formula	space group	theory	one-dimensional rms displacement of Mg atoms at 0 K [Å]	one-dimensional rms displacement of B atoms at 0 K [Å]	one-dimensional rms displacement of N atoms at 0 K [Å]	one-dimensional rms displacement of I atoms at 0 K [Å]
Mg$_{8}$B$_{5}$N$_{10}$I	Imma	r²SCAN	0.054	0.060	0.058	0.049